Calculated properties

Calculations on co-substituted Cu₉Ga₄ (Pt on 11/36 Cu sites, Sb on 2/16 Ga sites) with r²SCAN yield a relative formation volume ΔVf/V_elements of -9.24 %, a formation energy of -0.2822 eV/atom and a reaction energy for formation from competing phases of 0.0496 eV/atom.
Calculations on tetragonal Ir₅Ta₄Mg [#123] with r²SCAN yield a convex hull distance ΔE_hull of 45 meV per atom, an atomisation energy per atom of 7.53 eV atom⁻¹, a DOS at the Fermi level of 0.75 per eV per atom, a bare linear specific-heat coefficient γb of 17.8 mJ/(mol K²), a ρ of 18.06 g/cm^3 and a formation energy with SOC of -0.618 eV atom⁻¹.
With r²SCAN+U, we obtain for monoclinic RuCoBa₂O₆ [#12] a Cv (T = 50 K) of 40 J/(mol K), a Cv (T = 100 K) of 92 J/(mol K), a Cv (T = 200 K) of 163 J/(mol K), a Cv (T = 298 K) of 200 J/(mol K), a Cv (T = 600 K) of 234 J/(mol K) and a Cv (T = 1000 K) of 244 J/(mol K).
With PET-MAD, harmonic, on a structure that the potential relaxed and DFT didn't, we obtain for orthorhombic Cu₄Nb [#51] a MLIP ratio of the top to the bottom of the first phonon gap (1 if gapless) of 1, a vibrational zero-point energy calculated with a machine learning force field of 31.9 meV per atom and a vibrational entropy at 298 K from a machine-learning potential of 159.0 J/(mol K).
With r²SCAN, we obtain for orthorhombic Fe₂Sc₇Te₂ [#44] a convex hull distance ΔE_hull of 61 meV per atom, an atomisation energy per atom of 4.32 eV atom⁻¹, a DOS at the Fermi level of 0.42 per eV per atom, a bare linear specific-heat coefficient γb of 11.0 mJ/(mol K²), a ρ of 4.70 g/cm^3 and a formation energy with SOC of -0.492 eV atom⁻¹.
With r²SCAN+rVV10, we obtain for glassy 83SiO₂·10.5P₂O₅·6.4Y₂O₃ (remark: a learned potential made the glass) a vibrational entropy S_vib at room temperature of 1.82 k_B per atom and a zero-point energy per atom of 101 meV per atom.
Calculations on monoclinic PtRu₅Nb₆ [#12] with r²SCAN yield a convex hull distance ΔE_hull of 66 meV per atom, an atomisation energy per atom of 6.62 eV atom⁻¹, a DOS at the Fermi level of 0.72 per eV per atom, a bare linear specific-heat coefficient γb of 20.3 mJ/(mol K²), a ρ of 10.96 g/cm^3 and a formation energy with SOC of -0.310 eV atom⁻¹.
With r²SCAN, we obtain for La4Rh3Pt [Pmm2] a convex hull distance ΔE_hull of 24 meV per atom, an atomisation energy per atom of 5.62 eV atom⁻¹, a DOS at the Fermi level of 0.41 per eV per atom, a bare linear specific-heat coefficient γb of 7.76 mJ/(mol K²), a ρ of 9.15 g/cm^3 and a formation energy with SOC of -0.892 eV atom⁻¹.
With r²SCAN+rVV10, we obtain for amorphous Hf54Si36Al10 oxide (remark: a learned potential made the glass) a vibrational entropy S_vib at room temperature of 2.10 k_B per atom and a zero-point energy per atom of 82.7 meV per atom.
With r²SCAN, quasi-harmonic to first order, at constant pressure, with the electrons' part, if any, we obtain for Mg2ZrO4 [C2/m] a r2SCAN isobaric heat capacity at room temperature of 131.6 J/(mol K).
With PBEsol, we obtain for cubic RuBa₂H₆ [#225] a lowest zone-center optical phonon frequency (negative if imaginary) of 98.72 1/cm, a directionally averaged linear coefficient of thermal expansion (CTE) at room temperature of 15.13 ppm/K, a macroscopic Grüneisen parameter at room temperature of 1.328, a Cp(300 K) of 118.26 J/(mol K) and a S(298.15 K) of 149.40 J/(mol K).
Calculations on hexagonal Rh₆HfGe₄ [#187] with r²SCAN yield a convex hull distance ΔE_hull of 60 meV per atom, an atomisation energy per atom of 5.60 eV atom⁻¹, a DOS at the Fermi level of 0.37 per eV per atom, a bare linear specific-heat coefficient γb of 9.6 mJ/(mol K²), a ρ of 10.94 g/cm^3 and a formation energy with SOC of -0.636 eV atom⁻¹.
Calculations on rhombohedral Sc₈PTe₃Se₃ [#166] with r²SCAN yield a convex hull distance ΔE_hull of 93 meV per atom, an atomisation energy per atom of 4.78 eV atom⁻¹, a DOS at the Fermi level of 0.43 per eV per atom, a bare linear specific-heat coefficient γb of 15.0 mJ/(mol K²), a ρ of 4.75 g/cm^3 and a formation energy with SOC of -1.442 eV atom⁻¹.
Calculations on orthorhombic Ga₂GeO₅ [#58] with r²SCAN, harmonic, at constant volume yield a harmonic heat capacity at 298 K by r2SCAN of 143.2 J/(mol K).
Calculations on MoPtGe [P21/m] with PBEsol+DMFT yield a γel of 4.635 mJ/(mol K²).
Calculations on triclinic AuAg₉Pd₂ [#2] with r²SCAN yield a convex hull distance ΔE_hull of 13 meV per atom, an atomisation energy per atom of 3.18 eV atom⁻¹, a DOS at the Fermi level of 0.28 per eV per atom, a bare linear specific-heat coefficient γb of 7.9 mJ/(mol K²), a ρ of 11.35 g/cm^3 and a formation energy with SOC of -0.059 eV atom⁻¹.